Computed values

According to r2SCAN+rVV10, Ga2BeTe2 (Cm) has a unit cell volume of 4029 Å³, a number of formula units Z of 32 and a volume per atom of 25.18 Å³.
At the DFT-PBEsol level, BiIn5Ag2Ni2 (P3m1) shows a volume of the unit cell (10 atoms) of 206.1 Å³.
According to MACE-MPA-0 (machine-learned potential), YP (Fm-3m) has a unit cell volume (Z = 4) of 182.2 Å³.
At the EAM (force field) level, AlCu2Ag (R-3m) shows a volume of the unit cell (hexagonal axes, 24 atoms) of 350.6 Å³ and a volume per atom of 14.61 Å³.